Simulation summary

r²SCAN+rVV10 run on Aea2 Si2CN4(100) on P63/mmc Co(10-11), which rearranged (remark: an idealized interface; this method failed its lab check) finished: reciprocal of the relaxed-ion interface capacitance per unit area = -1.7 m²/F, static EOT adder with relaxed ions = -0.6 Å
r²SCAN+rVV10 run on monoclinic HfO2 (11-1)/cubic TiN (100) (remark: an idealized interface; this method failed its lab check) finished: reciprocal of the relaxed-ion interface capacitance per unit area = -3.0 m²/F, static EOT adder with relaxed ions = -1.0 Å